First-principles data

Formula; Symmetry; Theory; Harmonic heat capacity at 298 K by a learned potential [J/(mol K)]
CuZn2O3 (copper zinc oxide); P4_2/mmc; PET-OMat, harmonic, at constant volume, on a structure that the potential relaxed and DFT didn't; 123.0
Y2TiN2 (yttrium titanium nitride); Cmm2; PET-OMat, harmonic, at constant volume, on a structure that the potential relaxed and DFT didn't; 105.0
calcium scandate (CaSc2O4); Pnma; a learned potential, harmonic, at constant volume, on a structure that the potential relaxed and DFT didn't; 134.4
TmWO7P; P2_1; PET-OMat, harmonic, at constant volume, on a structure that the potential relaxed and DFT didn't; 174
Ba2Ge2Bi; C2/m; PET-MAD, harmonic, at constant volume, on a structure that the potential relaxed and DFT didn't; 122.0
BaMnSc2S5 (barium manganese scandium sulfide); Pnnm; PET-OMat, harmonic, at constant volume, on a structure that the potential relaxed and DFT didn't; 207.9
Ba6Ga2O10; I4/m; a learned potential, harmonic, at constant volume, without any electrons' part, on a structure that the potential relaxed and DFT didn't; 382